First-principles data

Ba3FeSn2O9 (P-3m1)
functional: r2SCAN+U
logarithmic volume derivative of the magnetic moment: 0.37
bulk modulus: 149 GPa

Sc12Ni6Al (Im-3)
functional: r²SCAN
logarithmic volume derivative of the magnetic moment: 0.59
bulk modulus: 81.3 GPa

orthorhombic zirconium chromium silicide (Zr₂Cr₄Si₅) (Ibam)
functional: r²SCAN
logarithmic volume derivative of the magnetic moment: 4.02
bulk modulus: 124 GPa

tetragonal lanthanum manganese iron germanide (LaMnFeGe₂) (I4̄m2)
functional: r²SCAN
logarithmic volume derivative of the magnetic moment: 0.69
bulk modulus: 86.0 GPa

Ba9In3O2 (P-3m1)
functional: r²SCAN
logarithmic volume derivative of the magnetic moment: 1.68
bulk modulus: 24.5 GPa

ZnMn5S8 (F-43m)
functional: r²SCAN
logarithmic volume derivative of the magnetic moment: 0.53
bulk modulus: 75.6 GPa

TmCo4B4 (P42/nmc)
functional: r²SCAN
remark: 4f moments left out
logarithmic volume derivative of the magnetic moment: 2.56
bulk modulus: 241 GPa

PrCoGa (Pnma)
functional: r²SCAN
remark: 4f moments left out
logarithmic volume derivative of the magnetic moment: 1.16
bulk modulus: 69.1 GPa

orthorhombic manganese ruthenium nitride (Mn₃RuN) (Pmmm)
functional: r²SCAN
logarithmic volume derivative of the magnetic moment: 1.01
bulk modulus: 145 GPa

MnFeRuGa (Cm)
functional: r²SCAN
logarithmic volume derivative of the magnetic moment: 0.96
bulk modulus: 161 GPa

tetragonal manganese palladium boride (Mn₂Pd₆B) (P4/mmm)
functional: r²SCAN
logarithmic volume derivative of the magnetic moment: 0.14
bulk modulus: 159 GPa

orthorhombic Sc₄SiSe₂ (Cmcm)
functional: r²SCAN
logarithmic volume derivative of the magnetic moment: 2.30
bulk modulus: 83.3 GPa

FePt2 (Cmcm)
functional: r²SCAN
logarithmic volume derivative of the magnetic moment: 0.52
bulk modulus: 227 GPa

orthorhombic Sr₂Ni₂GeN (Immm)
functional: r²SCAN
logarithmic volume derivative of the magnetic moment: 0.71
bulk modulus: 73.2 GPa

orthorhombic intermetallic CoPd (Pmma)
functional: r²SCAN
logarithmic volume derivative of the magnetic moment: 0.17
bulk modulus: 188 GPa

monoclinic intermetallic Mn₂Pd₅Au₅ (C2/m)
functional: r²SCAN
logarithmic volume derivative of the magnetic moment: 0.14
bulk modulus: 158 GPa

tetragonal intermetallic Sr₅Pd₂Sn (I4/mcm)
functional: r²SCAN
logarithmic volume derivative of the magnetic moment: -1.93
bulk modulus: 31.3 GPa

V2Fe3Ni4 (C2/m)
functional: r²SCAN
logarithmic volume derivative of the magnetic moment: 1.33
bulk modulus: 181 GPa

trigonal NiMnSbO₆ (P3̄1c)
functional: r2SCAN+U
logarithmic volume derivative of the magnetic moment: 0.38
bulk modulus: 152 GPa

tetragonal titanium cobalt arsenide (Ti₁₀CoAs₅) (I422)
functional: r²SCAN
logarithmic volume derivative of the magnetic moment: 3.07
bulk modulus: 146 GPa

monoclinic intermetallic Zr₃NbMn₈ (Cm)
functional: r²SCAN
logarithmic volume derivative of the magnetic moment: 1.40
bulk modulus: 82.4 GPa